formula, symmetry, functional, result
MnRh7, Fm-3m, r2SCAN meta-GGA, Mn 3d partial density of states at the Fermi level per eV per Mn atom 0.50; Rh 4d partial density of states at the Fermi level per eV per Rh atom 1.07
TlCoF5, C2/c, r2SCAN+U, "band gap pressure coefficient 3.0 meV/GPa; calculated dE_g/d ln V -0.25 eV; calculated dE_g^dir/d ln V -0.25 eV; volume dependence of the magnetic moment, ∂ln m/∂ln V 0.04; B 81.2 GPa"